Computed values

B2 RuGa in Pm-3m; DFT-LDA; cell volume (Z = 1): 26.21 Å³; volume per atom: 13.10 Å³
CsH<sub>2</sub>PO<sub>4</sub> in P2<sub>1</sub>; DFT (PBE); cell volume (Z = 2): 248.1 Å³
OsSbTe in P21/c; DFT (r2SCAN); cell volume (12 atoms): 269.8 Å³
Cu<sub>5</sub>K<sub>2</sub>Te<sub>5</sub> in Cmcm; r2SCAN+rVV10; cell volume: 1205 Å³; number of formula units Z: 4
Ta2FeCo2 in Immm; SevenNet-l3i5 (machine-learned potential); cell volume (Z = 2): 137.6 Å³
ZrBrCl in R3m; PET-OMat-S+D3(BJ) (machine-learned potential); cell volume (hexagonal axes, 9 atoms): 204.4 Å³
AlIn<sub>2</sub>ScN<sub>4</sub> in Cmmm; PET-OMAD-S (machine-learned potential); cell volume (16 atoms): 179.8 Å³
GaRu<sub>2</sub>Cr in Fm-3m; DFT (PBEsol); cell volume (16 atoms): 207.4 Å³; volume per atom: 12.97 Å³
Zn<sub>3</sub>Nb<sub>3</sub>N in Fd-3m; r2SCAN+rVV10; cell volume (112 atoms): 1556 Å³
Ir<sub>3</sub>CoLaB<sub>4</sub> in P2; DFT (r2SCAN); cell volume (Z = 2): 224.6 Å³
Al<sub>2</sub>Ga<sub>2</sub>CuLiRb<sub>2</sub>S<sub>8</sub> in C2/c; r2SCANh; cell volume: 2906 Å³; number of formula units Z: 8
In<sub>2</sub>SrSe<sub>4</sub> in I422; r2SCAN+D4; cell volume (Z = 2): 407.6 Å³
zincblende HgTe; DFT (PBE); cell volume: 293.7 Å³; number of formula units Z: 4
Cs2ZnCl3F2 in Amm2; SevenNet-l3i5 (machine-learned potential); cell volume: 469.6 Å³; number of atoms in the cell: 16; volume per atom: 29.35 Å³
TaTiSrNaN<sub>4</sub> in P4/nmm; DFT (r2SCAN); cell volume: 237.3 Å³; number of formula units Z: 2
Co<sub>3</sub>Fe<sub>2</sub> in I4/mmm; EAM (force field); cell volume (10 atoms): 113.0 Å³
Pt<sub>14</sub>MoV in Imm2; DFT (r2SCAN); cell volume (Z = 2): 485.4 Å³
CsCl-type ZnAg; DFT (r2SCAN); cell volume (Z = 1): 30.98 Å³
Mn<sub>4</sub>C<sub>3</sub>N in P-43m; DFT (r2SCAN); cell volume (8 atoms): 84.32 Å³; volume per atom: 10.54 Å³
cubic Rb2LiSbF6 in Fm-3m; rev-vdW-DF2; cell volume (40 atoms): 641.2 Å³
Pd<sub>4</sub>Mg<sub>8</sub>Ca in I4/mmm; DFT (r2SCAN); cell volume (Z = 2): 498.9 Å³; volume per atom: 19.19 Å³
SnInCuTe<sub>3</sub>Se in P1; hybrid DFT (HSE06); cell volume (Z = 1): 222.3 Å³; volume per atom: 31.76 Å³
CuLuBa<sub>2</sub>O<sub>4</sub> in P4/mmm; DFT (r2SCAN); cell volume (Z = 1): 147.6 Å³
VB<sub>2</sub> in P6<sub>3</sub>/mmc; DFT (PBE); cell volume (Z = 4): 100.2 Å³
RuIrO4 in Cmmm; mBEEF; cell volume (Z = 2): 125.5 Å³
Al<sub>3</sub>GaIn<sub>2</sub>SbAs<sub>5</sub> in Cm; DFT (PBEsol); cell volume: 612.3 Å³; number of formula units Z: 2; volume per atom: 25.51 Å³
1T-PtS2 in P-3m1; PBE+D3; cell volume (3 atoms): 51.84 Å³; volume per atom: 17.28 Å³
Al<sub>2</sub>LuN<sub>3</sub> in Imm2; HSEsol; cell volume (12 atoms): 144.7 Å³
Pt2Ni5Ga2 in C2/m; PET-OMat-S (machine-learned potential); cell volume (18 atoms): 226.8 Å³
MgZnCl4 in C2/m; PET-MAD-S 1.6+D3(BJ) (machine-learned potential); cell volume: 258.5 Å³; number of formula units Z: 2
Mn<sub>2</sub>CaSrO<sub>2</sub>S<sub>2</sub> in P3m1; DFT (r2SCAN); cell volume (8 atoms): 150.3 Å³
CaMgTi2O6 in Imm2; SevenNet-0 (machine-learned potential); cell volume: 219.1 Å³; number of atoms in the cell: 20